First-principles data

[r2SCAN+rVV10] hexagonal KCaMg3Bi3 (space group P-6): total spin moment = 0.00 μB/formula unit
[DFT-r2SCAN] triclinic Ca4MnCoTa2O12 (space group P-1) (remark: another spin order may be lower): total magnetization = 6.28 μB per formula unit
[DFT-r2SCAN] hexagonal CaGaGe (space group P6_3/mmc): total spin moment = 0.00 μB/formula unit
[BLYP] rock-salt TiN (space group Fm-3m): total spin moment = 0.00 μB per formula unit
[DFT-r2SCAN] orthorhombic MgNiSi3 (space group Cmmm): total magnetization = 0.00 μB per formula unit
[DFT-r2SCAN] tetragonal Li2MgTi2N4 (space group P-4m2): total magnetic moment = 0.00 μB per formula unit
[DFT-r2SCAN] rhombohedral Mg3Rh3Ge (space group R-3m): magnetic moment per formula unit = 0.00 μB
[DFT-r2SCAN] orthorhombic K2V2HF3Cl4 (space group Fmmm) (remark: another spin order may be lower): total spin moment = 4.00 μB per formula unit
[HSEsol] orthorhombic CrNbO4 (space group Pmn2_1) (remark: another spin order may be lower): net moment = 3.0 μB/formula unit
[DFT-r2SCAN] orthorhombic LuPS (space group Pnma): net magnetic moment = 0.00 μB/formula unit
[DFT-r2SCAN] monoclinic Cu2Al2O5 (space group P2/m): magnetic moment = 0.00 μB per formula unit
[HSEsol] RbYSe2 (space group R-3m): net moment = 0.00 μB/formula unit
[DFT-r2SCAN] Ba3LaAlTiO8 (space group Pc): magnetic moment per formula unit = 0.00 μB
[DFT-r2SCAN] tetragonal Mg8CuAg2In3 (space group P4/mmm): total magnetization per formula unit = 0.00 μ_B
[DFT-r2SCAN] orthorhombic LaCoGe (space group Pnma): total magnetic moment = 0.00 μB per formula unit
[DFT-r2SCAN] trigonal LiCu2Zn2Ga (space group P-3m1): net magnetic moment = 0.00 μB per formula unit